WMoB4 in R3m by r²SCAN => formation energy from the elements -0.40 eV atom⁻¹
VPd6Ga in P4/mmm by r²SCAN => formation energy from the elements -0.39 eV atom⁻¹
Cd3HgS2Te2 in P3m1 by OFR2 => formation energy from the elements -0.46 eV atom⁻¹
PtIn6 in P4/mmm by SevenNet-0 (machine-learned potential) => formation energy from the elements -0.19 eV atom⁻¹
Cu2NiIn in Cmcm by r²SCAN => formation energy from the elements -0.04 eV atom⁻¹
In2Ga2SbAs3 in R3m by LDA => formation energy from the elements -0.21 eV atom⁻¹
Hf6WSi in Pm-3 by LDA => formation energy from the elements -0.08 eV atom⁻¹
GaHfO2(BO3) in Cc by r²SCAN => formation energy from the elements -2.84 eV atom⁻¹